{"formula": "CsVO(PO4)", "sg": "P212121", "xc": "r2SCAN+U", "net moment [μB/formula unit]": 1.00}
{"formula": "VNiSi", "sg": "F-43m", "xc": "WC", "remark": "another spin order may be lower", "net moment [μB/formula unit]": 0.88}
{"formula": "Th2HgC", "sg": "R3m", "xc": "DFT-r2SCAN", "net moment [μB/formula unit]": 0.00}
{"formula": "Tl4CaPu3O12", "sg": "Im-3m", "xc": "r2SCAN+U", "net moment [μB/formula unit]": 6.0}
{"formula": "Sr4Mn2TlO9", "sg": "Fmm2", "xc": "DFT-r2SCAN", "remark": "another spin order may be lower", "net moment [μB/formula unit]": 6.99}
{"formula": "AlSb", "xc": "HSE06+D3", "net moment [μB/formula unit]": 0.00}
{"formula": "ScNiSi3", "sg": "Cmmm", "xc": "DFT-PBE", "net moment [μB/formula unit]": 0.00}
{"formula": "Sr2Ca2Mn9O17", "sg": "C2", "xc": "PBE+U", "remark": "another spin order may be lower", "net moment [μB/formula unit]": 36.99}